{"formula": "Sb2TeSe4", "sg": "C2/m", "xc": "r2SCAN+D3(BJ)", "remark": "doubtful: the cell and its end members may not have kept one structure", "ΔE_mix vs. C2/m Sb2Te5 and C2/m Sb2Se5 [meV per atom]": -53.33}